Sc3InO (Pm-3m) by r²SCAN, harmonic, at constant volume => harmonic heat capacity CV at 298 K (r2SCAN) 111.5 J/(mol K)
Sc2Co3Ga (P63/mmc) by PBEsol+DMFT => electronic specific heat coefficient 30.810 mJ/(mol K²)